| compound | space group | theory | result |
|---|---|---|---|
| Ti3Ru4Sb | R-3m, No. 166 | PBEsol | cell volume V (hexagonal axes, Z = 3) 349.9 Å³ |
| Pb3SeO6 | Cmcm, No. 63 | rVV10 | cell volume V 781.7 Å³; number of atoms in the cell 40 |